With DFT-r2SCAN, we obtain for La<sub>8</sub>CoNiIr<sub>2</sub> in Cmmm, No. 65 a density of states at the Fermi level of 0.76 per eV per atom. With DFT-r2SCAN, we obtain for LaNiIn<sub>3</sub> in I4mm, No. 107 a volume-normalized absorption cross section of a small nanosphere in water (400–700 nm) of 15 μm²/μm³ and a volume-normalized absorption cross section of a small nanosphere in water (700–1350 nm) of 6.2 μm²/μm³. With r2SCAN+rVV10 shifted to the HSE06 gap, we obtain for C<sub>26</sub>H<sub>24</sub>Br<sub>2</sub>CoN<sub>4</sub>O<sub>8</sub> in P-1, No. 2 a threshold energy for direct absorption of 1 per micrometer of 3.45 eV, a calculated offset of the absorption onset above the band gap of 0.02 eV, a threshold energy for direct absorption of 10 per micrometer of 5.66 eV, a direct contribution to the absorption coefficient at 589 nm of 0.00 per μm and an ideal PCE at 0.5 μm absorber thickness (direct transitions only) of 1.3 %. With r2SCAN+U, we obtain for Li2NiO2 in Immm a Froehlich coupling parameter of the electron polaron of 2.02, a polaron binding energy for electrons of 164 meV, an electron polaron effective mass of 2.4 m_e, a Frohlich coupling strength for holes of 3.01, a polaronic binding energy of a hole of 247 meV and an average energy of the polar longitudinal-optic modes of 80 meV.